| Formula | Space group | experiment | Functional | T_m (universal MLIP) [K] | ΔH_fus (uMLIP) [kJ/mol] | ΔV/V on melting (uMLIP) [%] |
|---|---|---|---|---|---|---|
| Sc18Hf4Zn41 | P3 | - | PET-MAD, by thermodynamic integration | 1167 | 844 | 2.9 |
| hexagonal HfWC2 | No. 194 | - | PET-MAD, by thermodynamic integration | 2955 | 241.6 | 13.6 |
| orthorhombic La3Ni3Zn | No. 63 | - | PET-OMat, by thermodynamic integration | 715 | 56.0 | 4.2 |
| tetragonal Sc5Ni2Sb | No. 140 | - | PET-OMat, by thermodynamic integration | 1204 | 107.2 | 2.3 |
| hexagonal CaCu2Ga3 | No. 191 | - | PET-MAD, by thermodynamic integration | 762 | 55.2 | 5.5 |
| tetragonal Nb2MoSi2 | No. 127 | - | PET-MAD, by thermodynamic integration | 2115 | 179.5 | 4.9 |
| trigonal LiTb3Al2 | No. 164 | - | PET-OMat, by thermodynamic integration | 910 | 66.6 | 3.5 |
| Rh2Si | Pnma | melting point = 1622 °C | PET-MAD, by thermodynamic integration | 1824 | 68.1 | 5.5 |
| ThCr2Si2-type SrCo2Si2 | - | - | PET-OMat, by thermodynamic integration | 1510 | 117.5 | 10.0 |
| tetragonal HgZnTe2 | No. 115 | - | PET-MAD, by thermodynamic integration | 902 | 69.6 | 3.6 |
| hexagonal Ta2NbB6 | No. 191 | - | PET-MAD, by thermodynamic integration | 2779 | 460.8 | 12.3 |
| rhombohedral La2Pd15Ag2 | No. 166 | - | PET-MAD, by thermodynamic integration | 932 | 154 | -0.1 |
| ScRhP | P-62m | - | PET-MAD, by thermodynamic integration | 2109 | 111.3 | 11.6 |
| hexagonal MoRu7 | No. 187 | - | PET-MAD, by thermodynamic integration | 2152 | 274.4 | 5.8 |